With r²SCAN, we obtain for Hf5Ga2C3 [R-3m] a cell volume (hexagonal axes, 30 atoms) of 464.7 Å³.
With r²SCAN, we obtain for La4SiTe3 [Cmmm, no. 65] a cell volume (16 atoms) of 537.4 Å³ and a volume per atom of 33.59 Å³.